BaY$_{3}$ [P4/mmm, no. 123] by DFT-r2SCAN => ρ$_{0λ}$ within the basal plane 12.49 10⁻¹⁶ Ω m², ρλ along the c-axis 28.93 10⁻¹⁶ Ω m²
Pb$_{3}$P$_{4}$ [P$\bar{4}$3m, no. 215] by DFT-r2SCAN => calculated E$_{gap}$ 0.21 eV
YRuCu [Imma] by DFT-r2SCAN => V$_{zz}$ at the Cu nucleus -5.37 ×10²¹ V/m², quadrupole asymmetry parameter for copper 0.08, magnitude of e²qQ/h at the Cu site 28.6 MHz, highest NQR transition frequency for Cu 14.3 MHz
Ca3Al2Sn3 [Pnma] by DFT-r2SCAN => DOS at E$_{F}$ with SOC 0.06 per eV per atom
Zn4B6O13 [I-43m], interstitial H by DD-RSH-CAM => charge-state transition level (1+/1−) referenced to the VBM 5.68 eV, charge-state transition level (1+/1−) under the CBM 1.90 eV
CoNi3Si2 [P-6m2] by DFT-r2SCAN => volume per atom 10.6 Å³ per atom
TlNa$_{2}$Bi [Pmmn, no. 59] by vdW-DF-cx (remark: doubtful: the gap is so narrow that the bands may be inverted) => hole effective mass m$_{h}$* harmonically averaged over directions 0.278 m_e
OsAsSb [Pmn2$_{1}$, no. 31] by DFT-PBEsol (remark: doubtful) => average ε$_{∞}$ 21.24, average lattice thermal conductivity at 300 K 23.50 W/(m K), average κ$_{L}$ at 300 K (isotopically pure) 23.91 W/(m K), zero-frequency electronic refractive index (directional average) 4.609